formula & symmetry & functional & remark & result \\
\hline
MgCd3Zn2S6 & P3m1 & PBE+D4 & doubtful: it includes the strain energy of another functional's geometry & formation enthalpy -0.9 eV/atom \\
Sr3Al2Si2 & Immm & DFT-r2SCAN & - & electronic density of states near the Fermi level (within about 0.2 eV) 0.265 states/eV per atom \\